With DFT (PBEsol), we obtain for Ru2NiAl (Fm-3m) a cell volume V (16 atoms) of 201.4 Å³ and a volume per atom of 12.59 Å³.
With SevenNet-0 (machine-learned potential), we obtain for Cs2K2ZnSb2 (R-3m) a conventional cell volume (hexagonal axes, 21 atoms) of 1055 Å³.
With DFT (r2SCAN), we obtain for TaTi₃Co₂ (Fmm2, No. 42) a unit cell volume of 355.0 Å³ and a number of formula units Z of 4.
With SevenNet-l3i5+D3(BJ) (machine-learned potential), we obtain for InGa₃Te₄ (P3m1, No. 156) a volume of the conventional unit cell of 248.7 Å³, a number of formula units Z of 1 and a volume per atom of 31.09 Å³.
Calculations on Sr₃Cu₂Sc₂O₅S₂ (I4/mmm, No. 139) with hybrid DFT (HSE06) yield a volume of the unit cell (28 atoms) of 430.6 Å³.
Calculations on zinc-blende mercury selenide (F4̄3m, No. 216) with Stillinger-Weber (force field) yield a cell volume V (Z = 4) of 225.2 Å³ and a volume per atom of 28.15 Å³.
Calculations on BC8 germanium with DFT (PBE) yield a unit cell volume (16 atoms) of 351.7 Å³ and a volume per atom of 21.98 Å³.
With DFT (r2SCAN), we obtain for YAgTe₂ (P3̄m1, No. 164) a unit cell volume (Z = 1) of 115.6 Å³.
Calculations on HfCu₄Zn (F4̄3m, No. 216) with DFT (PBEsol) yield a unit cell volume of 316.8 Å³ and a number of formula units Z of 4.
Calculations on Ge5Si3 (Pm) with DFT (PBEsol) yield a unit cell volume of 172.6 Å³ and a number of formula units Z of 1.
With DFT (LDA), we obtain for GaBP₂ (P4̄m2, No. 115) a unit cell volume of 60.78 Å³ and a number of atoms in the cell of 4.
With LAK, we obtain for TbVO4 (I41/amd) a unit cell volume of 328.3 Å³ and a number of formula units Z of 4.
Calculations on Rh₃Ga (I4/mmm, No. 139) with DFT (PBEsol) yield a unit cell volume (Z = 2) of 109.4 Å³.
Calculations on NiO (P3m1) with BEEF-vdW yield a unit-cell volume of 116.0 Å³ and a number of atoms in the cell of 10.
With PBEsol+D3(BJ), we obtain for BaCu2GeS4 (I-42m) a unit-cell volume (16 atoms) of 319.0 Å³.
Calculations on Ba8Ir4AlGa3 (R3m) with DFT (r2SCAN) yield a unit-cell volume (hexagonal axes) of 1802 Å³ and a number of atoms in the cell of 48.
With r2SCAN+rVV10, we obtain for Sr₂ZnSbP (P6̄m2, No. 187) a volume of the conventional unit cell of 140.7 Å³ and a number of formula units Z of 1.
Calculations on CdAl₅O₈ (F4̄3m, No. 216) with DFT (r2SCAN) yield a cell volume V of 566.2 Å³, a number of formula units Z of 4 and a volume per atom of 10.11 Å³.
With MACE-MPA-0 (machine-learned potential), we obtain for MoCu₂ (P6/mmm, No. 191) a unit cell volume of 39.02 Å³ and a number of formula units Z of 1.
Calculations on K4ZnAsP (R3m) with DFT (PBEsol) yield a cell volume V (hexagonal axes, 21 atoms) of 723.6 Å³ and a volume per atom of 34.46 Å³.
Calculations on ZrGeTe₄ (Cmc2₁, No. 36) with r2SCAN+D4 yield a conventional cell volume of 729.4 Å³, a number of formula units Z of 4 and a volume per atom of 30.39 Å³.
With DFT (r2SCAN), we obtain for zirconium monogermanide (Cmcm, No. 63) a unit cell volume of 150.1 Å³ and a number of formula units Z of 4.
With optB88-vdW, we obtain for LaIn2 (Fd-3m) a volume of the conventional unit cell of 668.5 Å³ and a number of formula units Z of 8.
With r2SCAN+rVV10, we obtain for Na₂SnSeCl₂ (P4/nmm, No. 129) a volume of the conventional unit cell of 295.6 Å³ and a number of atoms in the cell of 12.
With DFT (PBEsol), we obtain for InGaNSb (P3m1) a unit-cell volume (Z = 2) of 159.9 Å³.
With DFT (PBEsol), we obtain for ZrTaCSi (R3m, No. 160) a cell volume V (hexagonal axes, 12 atoms) of 176.8 Å³.
Calculations on Zr₄GaN₂ (P6₃/mmc, No. 194) with DFT (r2SCAN) yield a cell volume (Z = 2) of 227.2 Å³.
Calculations on copper monosulfide (R3̄m, No. 166) with DFT (r2SCAN) yield a unit-cell volume (hexagonal axes) of 403.4 Å³ and a number of formula units Z of 12.
With DFT (PBEsol), we obtain for Ca₄Cu₃NiSi₈ (C2/m, No. 12) a cell volume V (32 atoms) of 563.5 Å³.
With rev-vdW-DF2, we obtain for SnZn₂Sb₂Te₆ (R3m, No. 160) a conventional cell volume (hexagonal axes, 33 atoms) of 1048 Å³.
With r2SCAN+D3(BJ), we obtain for C₆H₃I₃ (P2₁2₁2₁, No. 19) a unit cell volume (48 atoms) of 898.4 Å³.
Calculations on AlB₅As₆ (Amm2, No. 38) with MACE-MPA-0+D3(BJ) (machine-learned potential) (remark: doubtful: it relaxed to a cell whose proportions differ from the given one's by over 8%) yield a unit-cell volume (Z = 2) of 486.4 Å³.